Computed values

r-TiAl$_{2}$, (001)-plane biaxial strain: -1.5% | PBEsol+DMFT | Sommerfeld constant: 2.463 mJ/(mol K²)
MgCo$_{2}$BiO$_{6}$ [#146] | PBEsol+DMFT | Sommerfeld constant: 14.88 mJ/(mol K²)
Fe$_{4}$Al$_{3}$Si [#123] | PBEsol+DMFT | Sommerfeld constant: 34.560 mJ/(mol K²)
CaFe$_{2}$C$_{2}$ [#70] | PBEsol+DMFT | Sommerfeld constant: 4.825 mJ/(mol K²)
Nb$_{2}$PtNi [#65] | PBEsol+DMFT | Sommerfeld constant: 7.456 mJ/(mol K²)
RbRh3O6 [C2/m], on the lattice of RbCo3O6 | PBEsol+DMFT | Sommerfeld constant: 42.35 mJ/(mol K²)
ZrMoN$_{2}$ [#174] | PBEsol+DMFT | Sommerfeld constant: 2.340 mJ/(mol K²)
CoGa$_{2}$ [#123] | PBEsol+DMFT | Sommerfeld constant: 4.704 mJ/(mol K²)